DFT (r2SCAN) gives Cd31S8Se24Sn (1 0 0) in Cm an E_surf of 0.33 J m-2. r²SCAN+rVV10 predicts that Ca2P2Sr (10-11) in P-3m1 (top layer Ca, then P) has an E_surf of 0.66 J m-2. DFT (r2SCAN) gives MAX-phase CGaV2 (10-11) an E_surf of 2.34 J m-2. DFT (r2SCAN) predicts that orthorhombic O12W3Y2 (0 1 1) (top layer 2 O (out of 3 O), then W (out of WO), O (out of WO), O, O, O, O, O (out of 3 O), O, Y2W2, 6 O, Y2W2, O, 3 O, O, O, O, O, WO, WO, O, O, O, O, 3 O and O) has an E_surf of 0.56 J m-2. DFT (r2SCAN) predicts that the (110) surface of GdNbO4 in C2/c (4.8 Å film) has an E_surf of 1.16 J m-2. DFT (r2SCAN) predicts that CoCu2Sc3 (1 0 1) in P4/mmm (9.0 Å film) has an E_surf of 1.85 J m-2. DFT (r2SCAN) gives the (110) surface of HfZrOs2 in Fm-3m an E_surf of 2.67 J m-2. DFT (r2SCAN) predicts that B6O13Zn4 (1 1 0) in I-43m (top layer half a plane of B, then 2 O) has an E_surf of 1.41 J m-2. DFT (r2SCAN) gives Co3GeMn2 (0001) in R-3m an E_surf of 1.75 J m-2. r²SCAN+rVV10 predicts that Cl2O2S (0 0 1) in Fdd2 (remark: may be polar) has an E_surf of 0.25 J m-2. DFT (r2SCAN) predicts that B6V5 (0 0 1) in Amm2 has an E_surf of 3.93 J m-2. DFT (r2SCAN) predicts that the (110) surface of Co2VSi in Fm-3m (ending in Co2VSi over Co2VSi) has an E_surf of 2.46 J m-2. DFT (r2SCAN) gives Ag2Al (1 0 0) in P4/nmm (5.7 Å film) an E_surf of 0.90 J m-2. r²SCAN+rVV10 gives Br2NiPtS2 (01-14) in P-3m1 an E_surf of 0.60 J m-2. DFT (r2SCAN) predicts that In2LiRu (1 0 0) in Fm-3m (top layer half a plane of In, then LiRu) has an E_surf of 1.25 J m-2. DFT (PBEsol) predicts that MnNiSe3 (0001) in R-3 (10.5 Å film) has an E_surf of 0.15 J m-2. r²SCAN+rVV10 predicts that Ag8Cd4Ge3PdSe4Te12 (1 1 -2) in Cm (remark: perhaps lowered by a distortion) has an E_surf of 0.41 J m-2. DFT (r2SCAN) predicts that the (210) surface of Mg27PoSe26 in Fm-3m (remark: perhaps lowered by a distortion) has an E_surf of 0.54 J m-2. r²SCAN+rVV10 predicts that AgAlSeTe (0 1 0) in Cc (top layer AgTe, then AlSe) has an E_surf of 0.46 J m-2. DFT (r2SCAN) gives CrMgRhS4 (2 1 1) in Imma (remark: may be polar) an E_surf of 0.98 J m-2. DFT (r2SCAN) gives Al5Ge5V2 (0 0 1) in Cmcm (top layer Al, then Ge) an E_surf of 1.09 J m-2. SCAN+rVV10 gives Mo2V7 (1 0 0) in C2/m (9.0 Å film) (remark: doubtful: it includes the strain energy of another functional's geometry) an E_surf of 3.31 J m-2. r²SCAN+rVV10 predicts that Cs3I6Lu (1 3 1) in C2 has an E_surf of 0.16 J m-2. DFT (r2SCAN) predicts that CdF4Na4O (1 1 2) in I4/mmm has an E_surf of 0.48 J m-2.